First-principles data

InGa2Zn [P4/mmm], on the lattice of InGa2Sn / OFR2 / DOS within ~0.2 eV of EF 0.469 states/eV per atom
Zn5Pd4Rh [P4/mmm], +3% uniaxial strain along [001], other dimensions held / r²SCAN / DOS within ~0.2 eV of EF 0.316 states/eV per atom / strain energy 8.419 meV/atom / tension-positive uniaxial stress 6.157 GPa
Cd3SnTe4 [Pm-3m] / HSE / DOS within ~0.2 eV of EF 0.149 states/eV per atom
YRuZn2 [I4/mmm], (100) surface, 8.0 Å film / DFT-LDA / DOS within ~0.2 eV of EF 0.685 states/eV per atom
NiPt4Co2Ru [P2/m] / vdW-DF2 / DOS within ~0.2 eV of EF 1.300 states/eV per atom / near-EF spin polarization -31.33 % / maximum local spin moment 1.778 μ_B
Ti2Ir7 [Fmmm] / r²SCAN / DOS within ~0.2 eV of EF 0.946 states/eV per atom
CoLa2MgC [P4/mmm], at 4 GPa / r²SCAN / DOS within ~0.2 eV of EF 0.663 states/eV per atom
InSr [R-3m], started as R-3m / MS1 / DOS within ~0.2 eV of EF 0.290 states/eV per atom / average vF 3.279 10⁵ m/s
NbIr2 [P6/mmm] / WC / DOS within ~0.2 eV of EF 1.097 states/eV per atom / average vF 4.726 10⁵ m/s
In2AgAu2Pt [R3m] / DFT-LDA / DOS within ~0.2 eV of EF 0.393 states/eV per atom
SnZnCuBa [R3m], on the lattice of BaCuZnAl / r²SCAN+SOC / DOS within ~0.2 eV of EF 0.561 states/eV per atom / average vF 4.495 10⁵ m/s
Pt2Co5 [C2/m], (001) facet, 11.4 Å film / r²SCAN / DOS within ~0.2 eV of EF 0.769 states/eV per atom / near-EF spin polarization -65.60 % / maximum local spin moment 2.237 μ_B
AlGa2Ni4Lu [R-3m], +1% biaxial strain in the (10-10) plane, other dimensions held / WC / DOS within ~0.2 eV of EF 0.481 states/eV per atom
Cu3AgS2 [R-3m], on the lattice of NaCu3S2 / optB88-vdW / DOS within ~0.2 eV of EF 0.130 states/eV per atom
Ga5NAs4 [R3m] / AM05 / DOS within ~0.2 eV of EF 0.068 states/eV per atom
LaCaO4 [Cm] / HLE17 / DOS within ~0.2 eV of EF 1.192 states/eV per atom
WC [F-43m] / DFT-LDA / DOS within ~0.2 eV of EF 0.536 states/eV per atom / average vF 4.282 10⁵ m/s
TaAl2 [Cmcm] / DFT-LDA / DOS within ~0.2 eV of EF 0.342 states/eV per atom
IrRu5 [Cmmm] / WC / DOS within ~0.2 eV of EF 0.979 states/eV per atom
epsilon-TaN [P-62m] / WC / DOS within ~0.2 eV of EF 0.100 states/eV per atom
Mo3Nb5 [Pmm2] / optB88-vdW / DOS within ~0.2 eV of EF 0.724 states/eV per atom
Pd4Mo [R-3m], -0.75% biaxial strain in the (0001) plane / GGA-PBEsol / DOS within ~0.2 eV of EF 1.270 states/eV per atom / strain energy 2.311 meV/atom / mean in-plane stress σ∥ (positive = tensile) -3.501 GPa
CoMoSi [P-62m] / AM05 (remark: doubtful: the average over energy may be far from the value at the Fermi level itself, and can even change the other way) / DOS within ~0.2 eV of EF 1.098 states/eV per atom
Ti4N5 [I4/m] / r²SCAN / DOS within ~0.2 eV of EF 0.230 states/eV per atom